Calculated properties

Mn2Rh5SnB2 (P4/mbm) was studied in DFT-r2SCAN, where its energy above hull equals 0.0 meV/atom, its cohesive energy equals 5.45 eV/atom, its states at Fermi level equals 0.19 per eV per atom, its unenhanced Sommerfeld coefficient equals 4.6 mJ/(mol K²), its density equals 9.57 g/cm³ and its formation energy with spin-orbit coupling equals -0.515 eV/atom.

Ta6WRu5 (Immm) was studied in DFT-r2SCAN, where its energy above hull equals 48 meV/atom, its cohesive energy equals 7.61 eV/atom, its states at Fermi level equals 0.81 per eV per atom, its unenhanced Sommerfeld coefficient equals 23.0 mJ/(mol K²), its density equals 15.47 g/cm³ and its formation energy with spin-orbit coupling equals -0.353 eV/atom.

Within DFT-r2SCAN, La2PdPtZn4 (Amm2) is found to have an energy above hull of 12 meV/atom, a cohesive energy of 3.63 eV/atom, a states at Fermi level of 0.46 per eV per atom, an unenhanced Sommerfeld coefficient of 8.72 mJ/(mol K²), a density of 8.76 g/cm³ and a formation energy with spin-orbit coupling of -0.686 eV/atom.

ScTiCo (P4/nmm) was studied in DFT-r2SCAN, where its energy above hull equals 140 meV/atom, its cohesive energy equals 4.61 eV/atom, its states at Fermi level equals 1.39 per eV per atom, its unenhanced Sommerfeld coefficient equals 9.87 mJ/(mol K²) and its density equals 4.94 g/cm³.